Computed values

SG4 run on Ti3CoRu2Si3 in Amm2 (remark: doubtful: the cell and its end members may not have kept one structure) finished: mixing enthalpy with respect to P-62m TiCoSi and P-62m TiRuSi = 7.795 meV per atom